Y<sub>2</sub>AlBN<sub>4</sub> [Cm] by DFT-PBE => unit cell volume 214.4 Å³, number of atoms in the cell 16
LiCa<sub>2</sub>ScTe<sub>4</sub> [P2/m] by r2SCAN+rVV10 => unit cell volume (8 atoms) 229.0 Å³